At the r2SCAN+rVV10 level, amorphous Ge22Sb22Te32Se24 (remark: a learned potential made the glass; this method failed its lab check; its conductivities tend to be low) shows an Allen-Feldman thermal conductivity at 600 K of 0.150 W/mK.
At the r²SCAN level, Ca-site Ti (Ti_{Ca}) (next to 12 Al, 3 Ba and 1 Ca) in BaCa₃Al₈ (space group No. 156) (1 out of 9) (remark: doubtful: it includes the strain energy of another functional's geometry) shows a substitution energy of 1.43 eV.
According to r²SCAN, SrTiTeO6 (space group P312) (at 600 K) has a size of cubic forces relative to harmonic forces in per cent for classical thermal motion of 20, a 4ph percentage of the scattering rate of heat-carrying modes of 10 and a percentage of lattice thermal conductivity from wave-like tunnelling of 12.
At the r²SCAN level, Ca3Ga2Ge4 (space group C2/m) shows a density of electronic states at ε_F of 0.078 per eV per atom.
At the EAM (force field) level, NiCuAl₂ (space group No. 119) (remark: doubtful: it relaxed to a cell whose proportions differ from the given one's by over 8%) shows an elastic modulus C44 of 43.42 GPa and a Poisson's ratio (Hill) of 0.348.
At the PBEsol level, Sr₄Cd₃Tl (space group No. 139) shows a ρ_el-ph (T = 300 K, lowest-resistivity direction) of 28.91 μΩ-cm, a maximum-to-minimum directional resistivity ratio of 1.21, a Ziman resistivity ρ_e-ph at T = 77 K of 7.42 μΩ-cm, a temperature coefficient of the phonon-limited resistivity at room temperature of 0.339 % per K, an electron momentum relaxation time at room temperature (Drude model) of 10.8 fs and a DFT-PBEsol intraband plasma frequency of 3.72 eV.
At the PBEsol level, Ta₅NbCd₃Ag (space group No. 38) shows a bulk elastic modulus of 139 GPa.
According to r2SCAN+rVV10 with HSE06 band edges, N on O's site in α-Bi2O2(SeO3) (space group Aem2) (site 8d at 0.42 0.15 0.17, in the growth that favours it most) has a ΔH_f (E_F = E_VBM + E_g/2) of 3.05 eV.
At the r²SCAN level, Mn₂Ga₆P (space group No. 156) shows a ΔH_f of -0.08 eV/atom.
At the HSE06 level, TaPd₂Al (space group No. 123) shows a bulk elastic modulus of 195 GPa.
At the r2SCAN+U level, NaLiPuCl₅ (space group No. 15) shows a plutonium site moment of 4.72 μ_B.
According to r²SCAN, K₃Na₂F₆ (space group No. 12) has a ΔH_f of -2.60 eV/atom.